## HfNbC (R3m)
HSE06 hybrid DFT results
volume of the unit cell (hexagonal axes, Z = 3): 135.9 Å³

## TiW2Ru (Immm)
DFT (PBEsol) results
volume of the unit cell (8 atoms): 120.0 Å³

## RhNiCu (P3m1)
DFT (PBEsol) results
volume of the unit cell: 35.95 Å³
number of formula units Z: 1
volume per atom: 11.98 Å³

## Rb2ZnAlAs2I (I-4m2)
r2SCANh results
volume of the unit cell (14 atoms): 409.8 Å³

## Nb3MoCo2Cu2 (P4mm)
SevenNet-l3i5 (machine-learned potential) results
volume of the unit cell: 114.6 Å³
number of formula units Z: 1
volume per atom: 14.33 Å³

## V4Si3O16 (I-43d)
r2SCAN+U results
volume of the unit cell: 1741 Å³
number of formula units Z: 4

## TaV2N3 (R32)
DFT (PBEsol) results
volume of the unit cell (hexagonal axes, Z = 3): 165.4 Å³

## molybdenum (Mo) (I4/mmm)
HSEsol results
volume of the unit cell (2 atoms): 30.86 Å³
volume per atom: 15.43 Å³

## Co2NiSi6 (I4/mmm)
DFT (PBE) results
volume of the unit cell (Z = 2): 232.6 Å³
volume per atom: 12.92 Å³

## Fr2NaCeF6 (Fm-3m)
r2SCAN+U results
volume of the unit cell: 805.6 Å³
number of atoms in the cell: 40
volume per atom: 20.14 Å³

## Mg2TiO3 (P6_3/mmc)
r2SCAN meta-GGA results
volume of the unit cell: 111.7 Å³
number of formula units Z: 2

## Ga5AlN2Sb4 (P3m1)
PET-MAD-S 1.6 (machine-learned potential) results
volume of the unit cell: 274.1 Å³
number of formula units Z: 1